BiNbO4 [P-1], Bi vacancy, site 2i at 0.22 0.17 0.13, in the growth that favours it most by r²SCAN with HSE06 band edges (remark: further charges may be stable) -> defect formation energy of the +3 charge state for EF at the valence band edge 2.98 eV, defect formation energy of the +2 charge state for EF at the valence band edge 2.58 eV, defect formation energy of the +1 charge state for EF at the valence band edge 2.88 eV, defect formation energy of the 0 charge state for EF at the valence band edge 4.54 eV, defect formation energy of the -3 charge state for EF at the valence band edge 7.01 eV
Cs3Ag3As2 [R-3m] by r²SCAN+rVV10 -> average volume per atom 32.1 A^3/atom
Ga2Cu [Fm-3m] by r2SCAN -> Im ε_inter at ħω = 0.5 eV 45, Im ε_inter at ħω = 0.75 eV 34, Im ε_inter at ħω = 1 eV 20, Im ε_inter at ħω = 1.25 eV 12, Im ε_inter at ħω = 1.5 eV 10, Im ε_inter at ħω = 2 eV 17
non-crystalline Co₀.₄₁Zr₀.₂Fe₀.₁₅B₀.₂₄ by r2SCAN (remark: a learned potential made the glass) -> mass density 7.48 g cm⁻³